Simulation summary

Compound & Space group & Theory & Remark & Magnetic moment [μB/formula unit] \\
\hline
CoV$_2$P$_4$O$_{14}$ & P$\bar{1}$, No. 2 & r²SCAN & another spin order may be lower & 1.01 \\
Ta$_3$W$_2$Cr & Cmmm, No. 65 & r²SCAN & - & 0.00 \\